Formula  Space group  Functional  Remark  ΔE$_{f}$ [eV per atom]  lab value
PdCuGa$_{2}$  P4/mmm, #123  DFT (r2SCAN)  -  -0.29  -
Y$_{3}$NiAl$_{3}$Ge$_{2}$  P$\bar{6}$2m, #189  DFT (r2SCAN)  -  -0.81  -
MnCoAl  P4/nmm  MACE-MPA-0 (machine-learned potential)  -  -0.29  -
AgGaCr$_{4}$Se$_{8}$  F$\bar{4}$3m, #216  DFT (r2SCAN)  -  -0.77  -
Ni$_{5}$CdP  P4/mmm, #123  OFR2  -  -0.20  -
L12 Mn3Ir  Pm-3m  RPBE  -  -0.23  -
LaHS$_{2}$  P2$_{1}$/m, #11  BLYP  -  -1.60  -
VMo$_{2}$NbO$_{8}$  P2/m, #10  revTPSS  doubtful: it includes the strain energy of another functional's geometry  -2.01  -
La2RhNiB2N2  P-4m2  DFT-LDA  -  -1.24  -
Pd3In2Sb  Cmcm  DFT (r2SCAN)  -  -0.51  -
NbVW2  Immm  DFT (r2SCAN)  -  -0.04  -
AuGa$_{4}$Sb  R$\bar{3}$m, #166  PET-MAD-S 1.6 (machine-learned potential)  -  -0.01  -
CeAu2Ga2  I4/mmm  PET-OMat-S (machine-learned potential)  -  -0.58  -
Cs$_{2}$MgPbS$_{4}$  I$\bar{4}$2m, #121  DFT (PBEsol)  -  -0.91  -
ottemannite ditin trisulfide  Pnma, #62  rVV10  -  -0.47  formation enthalpy = -263.59 kJ/mol (298 K)
Ga$_{3}$AlP$_{2}$Sb$_{2}$  R3m, #160  DFT (PBEsol)  -  -0.19  -